Calculated properties

At the r2SCAN level, Mg2Ni2Ge (#71) shows an E_hull of 57 meV atom⁻¹, a cohesive energy of the solid of 3.62 eV atom⁻¹, a DOS at E_F of 0.33 per eV per atom, a γ_band of 3.95 mJ/(mol K²) and a ρ of 5.25 g/cm³.
According to r2SCAN, WNi2Ir (#119) has an E_hull of 29 meV atom⁻¹, a cohesive energy of the solid of 6.28 eV atom⁻¹, a DOS at E_F of 0.61 per eV per atom, a γ_band of 5.72 mJ/(mol K²), a ρ of 16.15 g/cm³ and a formation energy per atom including spin-orbit coupling of -0.186 eV atom⁻¹.
At the r2SCAN level, Ti2Ni9Al (#123) shows an E_hull of 1 meV atom⁻¹, a cohesive energy of the solid of 5.03 eV atom⁻¹, a DOS at E_F of 0.43 per eV per atom, a γ_band of 12.1 mJ/(mol K²) and a ρ of 8.03 g/cm³.
According to r2SCAN, CoSbAs (#31) has an E_hull of 63 meV atom⁻¹, a cohesive energy of the solid of 3.53 eV atom⁻¹, a DOS at E_F of 0.28 per eV per atom, a γ_band of 2.01 mJ/(mol K²), a ρ of 7.99 g/cm³ and a formation energy per atom including spin-orbit coupling of -0.149 eV atom⁻¹.